| Crystal | Space group | Method | Remark | Result |
|---|---|---|---|---|
| Ni3Sn2 with Au substituted for 6 of the 12 Ni atoms | - | r2SCAN | it fails the test of stability | relative volume change upon formation from the pure elements -8.22 %; energy of formation ΔEf -0.143 eV/atom; energy relative to competing phases 0.067 eV/atom |
| Ca4AgIn | P21/m | r2SCAN | - | energy above the hull (EAH) 70 meV/atom; cohesive energy Ec 2.57 eV per atom; Fermi-level density of states 0.67 per eV per atom; band value of the electronic specific heat coefficient 9.54 mJ/(mol K²); mass density 3.37 g cm⁻³ |
| Ba2HfMoO6 | I4/mmm | r2SCAN+U | - | vibrational entropy at 50 K 18 J/(mol K); vibrational entropy at 100 K 68 J/(mol K); vibrational entropy at 200 K 164 J/(mol K); vibrational entropy at 298 K 240 J/(mol K); vibrational entropy at 600 K 396 J/(mol K); vibrational entropy at 1000 K 519 J/(mol K) |
| ordered Zr2.5Ti0.5Si2 | P4/m | PBEsol+DMFT | - | Sommerfeld constant 10.555 mJ/(mol K²) |
| RbAgO | I4/mmm | r2SCAN | - | vibrational entropy at 50 K 20.7 J/(mol K); vibrational entropy at 100 K 48.9 J/(mol K); vibrational entropy at 200 K 87.0 J/(mol K); vibrational entropy at 298 K 112.8 J/(mol K); vibrational entropy at 600 K 162.3 J/(mol K); vibrational entropy at 1000 K 199.8 J/(mol K) |
| Cu2PdSr2 | C2/m | r2SCAN | - | energy above the hull (EAH) 50 meV/atom; cohesive energy Ec 3.34 eV per atom; Fermi-level density of states 0.41 per eV per atom; band value of the electronic specific heat coefficient 4.85 mJ/(mol K²); mass density 5.48 g cm⁻³ |
| AsHfSbTi | P63mc | PBEsol+DMFT | - | Sommerfeld constant 8.196 mJ/(mol K²) |
| LiCaCrF6 | P-31c | r2SCAN+U | - | Cv (T = 50 K) 27.0 J/(mol K); Cv (T = 100 K) 79.2 J/(mol K); Cv (T = 200 K) 152.1 J/(mol K); Cv (T = 298 K) 184.5 J/(mol K); Cv (T = 600 K) 213.3 J/(mol K); Cv (T = 1000 K) 220.5 J/(mol K) |
| CaIn2LaPt4 | P-6m2 | r2SCAN | - | energy above the hull (EAH) 49 meV/atom; cohesive energy Ec 5.11 eV per atom; Fermi-level density of states 0.39 per eV per atom; band value of the electronic specific heat coefficient 7.44 mJ/(mol K²); mass density 11.65 g cm⁻³; formation energy per atom including spin-orbit coupling -0.879 eV per atom |
| Eu3Ga2P4 | C2/c | r2SCAN | - | energy above the hull (EAH) 5 meV/atom; cohesive energy Ec 3.93 eV per atom; Fermi-level density of states 0.06 per eV per atom; band value of the electronic specific heat coefficient 1.35 mJ/(mol K²); mass density 5.64 g cm⁻³ |
| BeLa3LuS7 | P63 | r2SCAN | - | Cv (T = 50 K) 77 J/(mol K); Cv (T = 100 K) 166 J/(mol K); Cv (T = 200 K) 246 J/(mol K); Cv (T = 298 K) 271 J/(mol K); Cv (T = 600 K) 292 J/(mol K); Cv (T = 1000 K) 296 J/(mol K) |
| MnTe4Ti | P-3m1 | r2SCAN+rVV10 | - | energy above the hull (EAH) 13 meV/atom; cohesive energy Ec 3.67 eV per atom; Fermi-level density of states 0.52 per eV per atom; band value of the electronic specific heat coefficient 7.38 mJ/(mol K²); mass density 6.26 g cm⁻³; formation energy per atom including spin-orbit coupling -0.607 eV per atom |